First-principles data

Task: estimate the r²SCAN result for VCoAl (Cmcm).
Answer: formation energy relative to the convex hull 48 meV per atom, cohesive energy 4.70 eV/atom, N(EF) 0.43 per eV per atom, unenhanced Sommerfeld coefficient γ 3.06 mJ/(mol K²) and mass per unit volume 6.27 g/cm^3

Task: estimate the r²SCAN result for Ti4C2As (Cmcm).
Answer: formation energy relative to the convex hull 31 meV per atom, cohesive energy 6.26 eV/atom, N(EF) 0.37 per eV per atom, unenhanced Sommerfeld coefficient γ 6.02 mJ/(mol K²) and mass per unit volume 5.37 g/cm^3

Q: What does r²SCAN give for BaAuAl (No. 198)?
A: The formation energy relative to the convex hull is 0.0 meV per atom, the cohesive energy is 3.72 eV/atom, the N(EF) is 0.22 per eV per atom, the unenhanced Sommerfeld coefficient γ is 1.59 mJ/(mol K²), the mass per unit volume is 6.98 g/cm^3 and the formation energy per atom including spin-orbit coupling is -0.725 eV/atom.

Q: What does r²SCAN give for Ba3LaMg4 (P4/mmm)?
A: The formation energy relative to the convex hull is 35 meV per atom, the cohesive energy is 2.17 eV/atom, the N(EF) is 0.76 per eV per atom, the unenhanced Sommerfeld coefficient γ is 14.32 mJ/(mol K²) and the mass per unit volume is 3.44 g/cm^3.

Q: What does r²SCAN give for Ca2Pd6P (No. 166)?
A: The formation energy relative to the convex hull is 0.0 meV per atom, the cohesive energy is 4.37 eV/atom, the N(EF) is 0.26 per eV per atom, the unenhanced Sommerfeld coefficient γ is 5.58 mJ/(mol K²) and the mass per unit volume is 7.99 g/cm^3.

Q: What does r²SCAN+rVV10 give for CsTeCl6 (R-3m)?
A: The formation energy relative to the convex hull is 57 meV per atom, the cohesive energy is 2.52 eV/atom, the N(EF) is 0.41 per eV per atom, the unenhanced Sommerfeld coefficient γ is 7.76 mJ/(mol K²), the mass per unit volume is 3.07 g/cm^3 and the formation energy per atom including spin-orbit coupling is -1.121 eV/atom.

Q: What does r²SCAN give for Y3RhAu2In3 (No. 189)?
A: The formation energy relative to the convex hull is 0.0 meV per atom, the cohesive energy is 4.42 eV/atom, the N(EF) is 0.54 per eV per atom, the unenhanced Sommerfeld coefficient γ is 11.52 mJ/(mol K²), the mass per unit volume is 9.20 g/cm^3 and the formation energy per atom including spin-orbit coupling is -0.906 eV/atom.

Q: What does r²SCAN+rVV10 give for Rb2ThPuTe4 (No. 10)?
A: The formation energy relative to the convex hull is 8 meV per atom, the cohesive energy is 4.17 eV/atom, the N(EF) is 0.53 per eV per atom, the unenhanced Sommerfeld coefficient γ is 10.00 mJ/(mol K²), the mass per unit volume is 6.20 g/cm^3 and the formation energy per atom including spin-orbit coupling is -1.421 eV/atom.